First-principles data

Formula, Space group, System, Method, Remark, Result
beryllium zinc telluride (BeZnTe₂), "Cm, #8", -, HLE17, -, hole effective mass mh* harmonically averaged over directions 0.366 mₑ
RbCaCl3, P4/mbm, -, BEEF-vdW, doubtful, hole effective mass mh* harmonically averaged over directions 1.946 mₑ
MgGe₃S₂Se₂, "R3̄m, #166", -, r2SCAN, -, hole effective mass mh* harmonically averaged over directions 0.159 mₑ
Ca₆SeTeS₄, "C2, #5", -, r2SCAN+D3(BJ)-ATM, -, hole effective mass mh* harmonically averaged over directions 0.505 mₑ; ΔE_mix vs. C2/m Ca₆SeTe₅ and C2/m Ca₆SeS₅ 33.25 meV/atom
cesium sodium lanthanum fluoride (Cs₂NaLaF₆), "I4/m, #87", -, PBEsol, doubtful, hole effective mass mh* harmonically averaged over directions 6.840 mₑ
CsKZn2P2, P-3m1, -, r2SCAN, -, hole effective mass mh* harmonically averaged over directions 0.223 mₑ
C₁₀H₂₄Cu₂N₄O₈, "P1̄, #2", -, HSE06+D3(BJ), not the ground state; doubtful, hole effective mass mh* harmonically averaged over directions 2.902 mₑ
AgAlCOCl₄, "P1̄, #2", -, r2SCAN-L, doubtful, hole effective mass mh* harmonically averaged over directions 6.214 mₑ
Cd₆S₅Te, "R3, #146", "under uniaxial strain of +1% in the [11̄00] direction, other dimensions fixed", PBEsol, -, "hole effective mass mh* harmonically averaged over directions 0.336 mₑ; energy difference ΔE with respect to the unstrained lattice 0.399 meV/atom; σ (uniaxial, tension positive) 0.782 GPa"
indium thallium fluoride (InTlF₆), "R3̄, #148", in the unit cell of InRhF₆, mBEEF, doubtful, hole effective mass mh* harmonically averaged over directions 2.101 mₑ
barium tin bromide (Ba₄SnBr₁₀), "I4/m, #87", -, PBEsol, -, hole effective mass mh* harmonically averaged over directions 1.659 mₑ
B₃AlNAsP₂, "Pm, #6", -, HSE06, -, hole effective mass mh* harmonically averaged over directions 0.287 mₑ; ΔE_mix vs. Amm2 B₃AlNP₃ and Amm2 B₃AlNAs₃ 23.98 meV/atom
AgSb₂BiSe₆, -, two-dimensional crystal, PBEsol, -, hole effective mass mh* harmonically averaged over directions 0.178 mₑ
Al₂B₄N₃P₃, "C222, #21", -, r2SCAN, -, hole effective mass mh* harmonically averaged over directions 0.541 mₑ
rubidium sodium cadmium telluride (RbNaCdTe₂), "Cm, #8", -, PBEsol, doubtful, hole effective mass mh* harmonically averaged over directions 0.494 mₑ